DFT results

formula	symmetry	system	functional	remark	result
ordered K0.5Li0.5Br(010)	Cmcm	7.2 Å thin film	mBEEF	doubtful: it includes the strain energy of another functional's geometry	surface energy σ 0.3 J m⁻²
Mg5NiCu4	P4/mmm	-	r²SCAN	-	average volume per atom 15 Å³/atom